Calculated properties

According to r2SCAN, LaIr3Ge2 (P6/mmm) has a ρ × λ (worst axis) of 38.6 ×10⁻¹⁶ Ω m².
At the r2SCAN+D3(BJ) level, indium orthovanadate-I shows a wavenumber of the lowest-lying optical phonon at the Brillouin zone centre (negative if imaginary) of 36.84 cm-1, a mean high-frequency relative permittivity of 3.848 and a static refractive index n(0) averaged over directions of 1.962.
At the an estimate of Ce³⁺'s light (r2SCAN+U ΔSCF and a learned potential's force constants) level, CaYAlO4 (I4mm) shows an estimated Stokes shift for trivalent cerium of 0.48 eV and an est. emission FWHM per band (Ce³⁺ doublet, 300 K) of 293 meV.
According to r2SCAN + spin-orbit coupling, In1 S6 Sb3 (P2_1/m, no. 11) (remark: The undoped crystal's own electrons and holes change the coefficient by 10 μV/K or more up to 10¹⁸ per cm³ at 900 K, and the second set's often at heavier doping and lower temperature too. Those values hang on the gap, and on giving electrons and holes the same relaxation time. r2SCAN usually makes a gap too narrow. HSE06 gives these bands a gap of 1.73 eV) has a Seebeck coefficient at zero doping and T = 900 K of -324 μV K⁻¹.
According to HSE06, a tin substitutional on indium (Sn_In) in In1 S2 Sc1 (R-3m, no. 166) has a (+1/-3) defect level above the top of the valence band of 0.59 eV and a (+1/-3) defect level below the bottom of the conduction band of 0.24 eV.
At the r2SCAN level, Bi1 Mg3 N1 (C2/m, no. 12) shows a Bader volume averaged over Mg sites of 8.6 Å³, a Bader volume averaged over Bi sites of 49.5 Å³ and a Bader volume averaged over N sites of 21.8 Å³.
At the r2SCAN level, ordered BaSe0.25Te0.75 (Pmmm, no. 47) (under 1.5 GPa) shows a wavenumber of the lowest-lying optical phonon at the Brillouin zone centre (negative if imaginary) of 42.95 cm-1, a mean high-frequency relative permittivity of 5.330 and a static refractive index n(0) averaged over directions of 2.309.
According to r2SCAN, Co2 Ga3 Mg1 (Cmcm, no. 63) has a maximum spin moment within an atomic sphere of 0.96 μB.
According to r2SCAN, Ag2 Au1 Cu1 F6 (P-1, no. 2) has a size of the spin moment per copper atom with spin-orbit interaction included of 0.71 μB and a size of the spin moment per gold atom with spin-orbit interaction included of 0.48 μB.
According to r2SCAN with HSE06 band edges, a niobium interstitial (Nb_i) in ζ-niobia (remark: further charges may be stable) has a N_unpaired (q = +5) of 0.00, a N_unpaired (q = +3) of 0.00, a N_unpaired (q = +2) of 1 and a N_unpaired (q = +1) of 0.00.
According to r2SCAN+rVV10, Ca2CeThAs4 (P2/m) has a Bader partial charge averaged over Ca sites of 1.45 e, a Bader partial charge averaged over Ce sites of 1.67 e, a Bader partial charge averaged over Th sites of 2.01 e and a Bader partial charge averaged over As sites of -1.64 e.
At the r2SCAN level, Hf2 N2 O1 (P2_1/m, no. 11) shows a distance between the nearest hafnium and oxygen atoms of 1.99 Å and a distance between the nearest hafnium and nitrogen atoms of 2.10 Å.
At the HSE06 level, Ag3 Ge3 P6 Sn2 (I-43m, no. 217) shows a calculated min. direct gap of 0.53 eV.
According to r2SCAN, Al1 Mg1 N1 O1 (110) (Pca2_1, no. 29) (top layer O, then Mg, from the bulk band edges) has a surface ionization energy of 4.78 eV.
According to HSE03, Hf2CrN (R-3m) has a wavenumber of the lowest-lying optical phonon at the Brillouin zone centre (negative if imaginary) of 96.29 cm-1.
According to r2SCAN+rVV10 with HSE06 band edges, orthorhombic Ag3PSe4(010) contacted by hexagonal Ti(0001) (remark: this method failed a lab check: a barrier's change between two metals on one substrate) has an n-type Schottky barrier height of 0.90 eV and a p-type Schottky barrier height of 0.43 eV.
According to r2SCAN, Ca5 Cr1 N5 (C2/m, no. 12) has a formation energy from the elements of -1.08 eV/atom.
At the r2SCAN level, ordered Sr0.75Ca0.25Zn (P4/mmm, no. 123) shows a Sr 4d partial density of states at the Fermi level per eV per Sr atom of 0.77, a Ca 3d partial density of states at the Fermi level per eV per Ca atom of 0.67 and a Zn 3d partial density of states at the Fermi level per eV per Zn atom of 0.005.
According to PBEsol, Al6 As3 N2 P1 (P3m1, no. 156) has a G_Hill of 33.56 GPa, a Young's modulus (Voigt–Reuss–Hill average) of 89.61 GPa, a stiffness matrix element C11 of 124.3 GPa, a stiffness matrix element C12 of 75.85 GPa, a stiffness matrix element C13 of 55.27 GPa and a stiffness matrix element C33 of 202.5 GPa.
According to r2SCAN, Ba1 Hg2 Na6 (P4/mmm, no. 123) has an unscreened plasma frequency of 3.77 eV, a square root of the mean-square Fermi velocity of 5.52 ×10⁵ m/s, a ρ0 × λ of 21.6 ×10⁻¹⁶ Ω m², an ωp,min of 3.48 eV, a maximum plasma frequency of 4.30 eV and a resistivity scaling figure of merit ρλ for the best axis of 18.6 ×10⁻¹⁶ Ω m².
According to r2SCAN, θ-Al2O3 (C2/m) has a highest polar longitudinal optical phonon frequency of 961 cm-1.
At the r2SCAN + spin-orbit coupling level, ordered AlSb0.5P0.5 (P-4m2, no. 115) (remark: The undoped crystal's own electrons and holes change the coefficient by 10 μV/K or more up to 10¹⁸ per cm³ at 900 K, and the second set's often at heavier doping and lower temperature too. Those values hang on the gap, and on giving electrons and holes the same relaxation time. r2SCAN usually makes a gap too narrow. HSE06 gives these bands a gap of 1.05 eV) shows a σaa/τ at zero doping and T = 600 K of 0.0016 ×10¹⁸ per Ω m s, a σaa/τ at zero doping and T = 900 K of 0.044 ×10¹⁸ per Ω m s, a ratio of c-axis electrical conductivity to relaxation time at 600 K without doping of 0.0016 ×10¹⁸ per Ω m s and a ratio of c-axis electrical conductivity to relaxation time at 900 K without doping of 0.041 ×10¹⁸ per Ω m s.
At the r2SCAN level, Au2 Ge2 La1 Sr1 (Imm2, no. 44) shows a ρ × λ (worst axis) of 24.4 ×10⁻¹⁶ Ω m².
At the r2SCAN level, B2 Co5 Hf2 Mn1 (P4/mbm, no. 127) shows a saturation magnetic polarisation Js of 0.56 T and a spin polarization at the Fermi level of 56 %.